DFT results

[r2SCAN meta-GGA] AlCuRu2Sc4 (R-3m, rhombohedral): EFG Vzz (Cu) = 0.50 ×10²¹ V/m², EFG asymmetry (Cu) = 0.00, absolute value of eQV_zz/h at the copper nucleus = 2.64 MHz, position of the highest-frequency peak in the copper NQR spectrum = 1.32 MHz, EFG Vzz (Al) = -0.21 ×10²¹ V/m², EFG asymmetry (Al) = 0.00
[r2SCAN meta-GGA] Al3Ir2NiSc2Zr (Amm2, orthorhombic): EFG Vzz (Sc) = 2.29 ×10²¹ V/m², EFG asymmetry (Sc) = 0.55, absolute value of eQV_zz/h at the scandium nucleus = 12.2 MHz, position of the highest-frequency peak in the scandium NQR spectrum = 2.53 MHz, EFG Vzz (Zr) = -5.17 ×10²¹ V/m², EFG asymmetry (Zr) = 0.97